Computed values

* HfNi3Pt4 (I4/mmm): r2SCAN hafnium electric field gradient (EFG) asymmetry parameter 0.00